Computed values

* titanium nitride (TiN) (Pm-3m, no. 221): PBEsol+DMFT Sommerfeld coefficient γ 4.370 mJ/(mol K²) [experiment: TiN (Fm-3m): Sommerfeld coefficient = 2.5 mJ/(mol K²) (low-temperature specific heat)]